DFT results

crystal & space group & method & remark & direct optical absorption onset E_onset at 1 μm⁻¹ [eV] & calculated absorption onset relative to the band gap [eV] & direct optical absorption onset E_onset at 10 μm⁻¹ [eV] & optical absorption coefficient for vertical transitions at a wavelength of 589 nm [per μm] & limiting efficiency of a 0.5-micrometre-thick solar cell based on the direct absorption spectrum [%] \\
\hline
AgO3S & P2_1/c, monoclinic & r²SCAN shifted to the HSE06 gap & - & 5.05 & 0.23 & 5.83 & 0.00 & 0.0 \\
C14H12N2NiO4 & P21/c & r²SCAN+rVV10 shifted to the HSE06 gap & - & 3.46 & 0.23 & 3.51 & 0.00 & 1.8 \\
C2HgIKN2 & Cmcm, orthorhombic & r²SCAN+rVV10 shifted to the HSE06 gap & - & 3.73 & 0.18 & 4.10 & 0.00 & 0.4 \\
LiLaSiO4 & P21/c & r²SCAN shifted to the HSE06 gap & - & 6.88 & 0.51 & 7.25 & 0.00 & 0.0 \\
F4Fr2Mg & I4/mmm, tetragonal & r²SCAN shifted to the HSE06 gap & - & 7.61 & 0.10 & 8.49 & 0.00 & 0.0 \\
Cl3Pm & P6_3/mmc, hexagonal & r²SCAN+rVV10 shifted to the HSE06 gap & 4f levels left out & 5.01 & 0.61 & 5.78 & 0.00 & 0.0 \\
CuO5TiZr & P2_12_12_1, orthorhombic & r²SCAN shifted to the HSE06 gap & - & 3.91 & 0.16 & 3.95 & 0.00 & 0.1 \\
Ca2PuO4 & Pbam & r²SCAN shifted to the HSE06 gap & - & 3.60 & 0.08 & 5.04 & 0.00 & 0.8 \\
Cl4IrNa & C2/m, monoclinic & r²SCAN+rVV10 shifted to the HSE06 gap & - & 3.35 & 0.31 & 3.54 & 0.00 & 1.7 \\
AgCaF6In & P4_2nm, tetragonal & r²SCAN shifted to the HSE06 gap & - & 4.72 & 0.71 & 7.83 & 0.00 & 0.0 \\
Ca2N4NaRe & Pmn2_1, orthorhombic & r²SCAN shifted to the HSE06 gap & - & 3.94 & 0.09 & 3.99 & 0.00 & 0.1 \\
SrZnBe2F8 & C2/m & r²SCAN shifted to the HSE06 gap & - & 9.20 & 0.70 & 10.22 & 0.00 & 0.0 \\
Cl5KLiY & C2/c, monoclinic & r²SCAN+rVV10 shifted to the HSE06 gap & - & 6.47 & 0.20 & 6.66 & 0.00 & 0.0 \\
O3Rb3Tl & C2/m, monoclinic & r²SCAN shifted to the HSE06 gap & - & 2.78 & 0.04 & 3.26 & 0.00 & 7.3 \\
La2NiPtO6 & C2/m & r²SCAN+U shifted to the HSE06 gap & - & 3.76 & 0.30 & 3.97 & 0.00 & 0.4 \\
Ac2CrO6Sc & P2_1/c, monoclinic & r²SCAN+U shifted to the HSE06 gap & - & 5.21 & 0.41 & 5.66 & 0.00 & 0.0 \\
C30H18N6 & P-1, triclinic & r²SCAN+rVV10 shifted to the HSE06 gap & - & 2.85 & 0.00 & 2.90 & 0.00 & 5.4 \\
C8H10MnN4O6 & P2_1/c, monoclinic & r²SCAN+rVV10 shifted to the HSE06 gap & - & 4.19 & 0.20 & 6.17 & 0.00 & 0.0 \\
C6H7ClN2O3 & P2_1/c, monoclinic & r²SCAN+rVV10 shifted to the HSE06 gap & - & 3.19 & 0.05 & 4.32 & 0.00 & 2.7 \\
C13H14BrNO & P2_1, monoclinic & r²SCAN+rVV10 shifted to the HSE06 gap & - & 4.33 & 0.00 & 4.50 & 0.00 & 0.0 \\
K6H4S & Cmcm & r²SCAN+rVV10 shifted to the HSE06 gap & - & 4.11 & 0.65 & 4.27 & 0.00 & 0.7 \\
ClO4SSc & P4/nmm, tetragonal & r²SCAN shifted to the HSE06 gap & - & 6.18 & 0.34 & 6.30 & 0.00 & 0.0 \\
SSeSi & Ima2, orthorhombic & r²SCAN+rVV10 shifted to the HSE06 gap & - & 3.93 & 0.72 & 4.43 & 0.00 & 0.2 \\
CaCl6CsIn & P312, trigonal & r²SCAN+rVV10 shifted to the HSE06 gap & - & 5.51 & 0.15 & 5.70 & 0.00 & 0.0 \\
C22H20CoN6O10 & P-1, triclinic & r²SCAN+rVV10 shifted to the HSE06 gap & - & 4.47 & 1.61 & 4.54 & 0.00 & 0.2 \\
AgBiF6Zn & P-31c, trigonal & r²SCAN shifted to the HSE06 gap & - & 5.03 & 0.44 & 5.47 & 0.00 & 0.0 \\
CaCl6MgSr & P-31c, trigonal & r²SCAN+rVV10 shifted to the HSE06 gap & - & 7.02 & 0.15 & 7.49 & 0.00 & 0.0 \\
Fr3ICl2 & P-3m1 & r²SCAN+rVV10 shifted to the HSE06 gap & - & 4.64 & 0.10 & 5.71 & 0.00 & 0.0 \\
Ga2O5P & P-1, triclinic & r²SCAN shifted to the HSE06 gap & - & 5.38 & 0.17 & 5.43 & 0.00 & 0.0 \\
KMnP4O12 & C2/m & r²SCAN+U shifted to the HSE06 gap & - & 3.97 & 0.35 & 5.53 & 0.00 & 0.1 \\
C16H17ClN2O3 & P-1, triclinic & r²SCAN+rVV10 shifted to the HSE06 gap & - & 3.09 & 0.14 & 3.48 & 0.00 & 2.7 \\
Be2K2O11Si3Zn2 & Imma, orthorhombic & r²SCAN shifted to the HSE06 gap & - & 6.13 & 0.59 & 6.93 & 0.00 & 0.0 \\